| Crystal | Symmetry | Method | Result |
|---|---|---|---|
| Zr₃S | Cm | r2SCAN meta-GGA | cell volume V 1126 Å³; number of formula units Z 14 |
| Ti2InC | P63/mmc | DFT (PBEsol) | unit-cell volume (Z = 2) 117.3 Å³ |
| Ga₂Sb₂S | R3̄m | rev-vdW-DF2 | cell volume (hexagonal axes) 460.4 Å³; number of atoms in the cell 15 |
| PdNi₃GeSi | P3m1 | r2SCAN meta-GGA | volume of the conventional unit cell 71.92 Å³; number of formula units Z 1 |
| Sc₃PtZn₃Si₂ | P6̄2m | BEEF-vdW | volume of the unit cell (9 atoms) 154.8 Å³ |
| hexagonal La₂O₂S | - | r2SCAN+rVV10 | cell volume V (Z = 1) 98.30 Å³ |
| Lu2In2GaN5 | R-3m | HSE06 hybrid DFT | volume of the unit cell (hexagonal axes, Z = 3) 367.1 Å³ |
| V5Ni | P2/m | r2SCAN meta-GGA | unit cell volume (6 atoms) 76.22 Å³ |
| SnSi₃C | Cm | PET-OMAD-S (machine-learned potential) | cell volume V (20 atoms) 350.0 Å³; volume per atom 17.50 Å³ |
| NaTi₂BiO₆ | R3 | DFT (PBEsol) | unit cell volume (hexagonal axes) 348.6 Å³; number of formula units Z 3; volume per atom 11.62 Å³ |
| TlInCl₆ | C2 | PET-OMat-S+D3(BJ) (machine-learned potential) | unit cell volume 441.1 Å³; number of atoms in the cell 16 |
| Al₃InP₂AsSb | Pmm2 | PET-OMat-S (machine-learned potential) | conventional cell volume 200.1 Å³; number of formula units Z 1 |
| Nd₃Ni₂Si₃ | Cmcm | DFT (PBE) | volume of the unit cell 645.1 Å³; number of atoms in the cell 32 |
| La₂YF₃At₆ | Cm | r2SCAN+D3(BJ) | unit cell volume 766.0 Å³; number of formula units Z 2 |
| Gd₄Mg₃Au₉ | Pm3̄m | DFT (PBE) | unit-cell volume (Z = 1) 341.1 Å³ |
| In₄BAs₄Sb | R3m | PET-MAD-S 1.6 (machine-learned potential) | volume of the conventional unit cell (hexagonal axes) 790.8 Å³; number of atoms in the cell 30; volume per atom 26.36 Å³ |
| RhP | P6₃/mmc | r2SCAN+SOC | unit cell volume 57.73 Å³; number of formula units Z 2 |
| Y₂AgAl₃ | Fmmm | r2SCAN meta-GGA | volume of the unit cell 1033 Å³; number of atoms in the cell 48; volume per atom 21.53 Å³ |
| Cr₂TeSe | P6̄m2 | r2SCAN meta-GGA | volume of the conventional unit cell 86.00 Å³; number of atoms in the cell 4 |
| TiAg₄ | Immm | HSE06 hybrid DFT | unit cell volume (10 atoms) 172.3 Å³ |
| AsNbO₄ | Cmmm | SevenNet-0 (machine-learned potential) | volume of the unit cell (12 atoms) 148.9 Å³ |
| kappa-Hf₉Mo₄S | - | r2SCAN meta-GGA | unit cell volume (28 atoms) 552.7 Å³ |
| Cu₄In₃Sn₃ | P3m1 | DFT (PBEsol) | cell volume V (Z = 1) 197.7 Å³; volume per atom 19.77 Å³ |
| Rh₂B₃ | P6₃/mmc | DFT (PBEsol) | cell volume V (Z = 2) 95.97 Å³ |
| Er2YbSe4 | Pnma | r2SCAN+rVV10 | conventional cell volume 710.9 Å³; number of atoms in the cell 28 |
| Sc₃AgO | I4/mcm | r2SCAN meta-GGA | unit-cell volume (20 atoms) 337.6 Å³ |
| BaCu₄As₂ | R3̄m | r2SCAN meta-GGA | unit-cell volume (hexagonal axes) 375.5 Å³; number of atoms in the cell 21 |
| RhAg₇ | Fm3̄m | DFT (PBEsol) | unit cell volume 517.8 Å³; number of atoms in the cell 32 |
| Sr₄SiGe₃F₄ | Pm | DFT (PBEsol) | unit cell volume 243.9 Å³; number of formula units Z 1; volume per atom 20.32 Å³ |
| AlV₂O₄ | I4₁md | r2SCAN+U | unit cell volume 282.5 Å³; number of formula units Z 4 |
| FeO | Fm3̄m | r2SCAN meta-GGA | volume of the unit cell 77.52 Å³; number of atoms in the cell 8 |
| PdZn₅ | P2/m | DFT (PBEsol) | unit cell volume (6 atoms) 82.12 Å³ |